{"compound": "amorphous Ta38Ni26W14B22 (at.%)", "method": "DFT-r2SCAN", "remark": "a learned potential made the glass; not converged", "thermopower at 300 K [μV/K]": 3.7}